Simulation summary

## Bi2Te3 (bismuth telluride) (space group No. 70), temperature: 600, bands: hse06
Boltzmann transport at a constant relaxation time (r2SCAN's bands fitted to HSE06's, with spin-orbit coupling) results
thermopower of the undoped material at 600 K: -302 μV K⁻¹